With r²SCAN, we obtain for YIrSi (P2₁/c, no. 14) an Ir–Si nearest-neighbor distance of 2.34 Å and an Y–Ir nearest-neighbor distance of 2.97 Å.

With r²SCAN+U+rVV10, we obtain for KSr₂MnBr₈ (P2/m, no. 10) a Mn–Br nearest-neighbor distance of 2.49 Å, a Sr–Br nearest-neighbor distance of 3.00 Å and a K–Br nearest-neighbor distance of 3.09 Å.

With r²SCAN+U, we obtain for Ba₃CoO₄ (C2/c, no. 15) a Co–O nearest-neighbor distance of 1.82 Å and a Ba–O nearest-neighbor distance of 2.72 Å.

Calculations on Cr(C₃H₆O)₂(SCN)₂ (P-1, no. 2) with r²SCAN+rVV10 yield a H–C nearest-neighbor distance of 1.09 Å, a N–C nearest-neighbor distance of 1.18 Å, a C–O nearest-neighbor distance of 1.24 Å, a C–S nearest-neighbor distance of 1.62 Å and a N–Cr nearest-neighbor distance of 1.99 Å.

Calculations on ScIn₂CrS₆ (R3, no. 146) with r²SCAN yield a Cr–S nearest-neighbor distance of 2.43 Å, an In–S nearest-neighbor distance of 2.55 Å and a Sc–S nearest-neighbor distance of 2.56 Å.

With r²SCAN, we obtain for Al₂Cr₄Se₉ (P-3c1, no. 165) an Al–Se nearest-neighbor distance of 2.52 Å and a Cr–Se nearest-neighbor distance of 2.53 Å.

Calculations on Y2MnRu3 (R-3m) with r²SCAN yield a Mn–Ru nearest-neighbor distance of 2.65 Å and an Y–Ru nearest-neighbor distance of 3.12 Å.

Calculations on LiMnGaF₆ (P-31c, no. 163) with r²SCAN+U yield a Ga–F nearest-neighbor distance of 1.89 Å, a Li–F nearest-neighbor distance of 1.99 Å and a Mn–F nearest-neighbor distance of 2.14 Å.

Calculations on SrYCuSe₃ (P2₁/m, no. 11) with r²SCAN+rVV10 yield a Cu–Se nearest-neighbor distance of 2.48 Å, an Y–Se nearest-neighbor distance of 2.80 Å and a Sr–Se nearest-neighbor distance of 3.12 Å.

With r²SCAN+rVV10, we obtain for Tl2CeSbS4 (Imma) a Sb–S nearest-neighbor distance of 2.78 Å, a Ce–S nearest-neighbor distance of 2.85 Å and a Tl–S nearest-neighbor distance of 3.13 Å.

Calculations on Pt₂HfAl (P6₃/mmc, no. 194) with r²SCAN yield a Pt–Al nearest-neighbor distance of 2.57 Å and a Pt–Hf nearest-neighbor distance of 2.83 Å.

With r²SCAN, we obtain for Sr₂Zn₃Ga₂ (C2/m, no. 12) a NN Zn–Zn separation of 2.43 Å, a Zn–Ga nearest-neighbor distance of 2.60 Å and a Sr–Ga nearest-neighbor distance of 3.33 Å.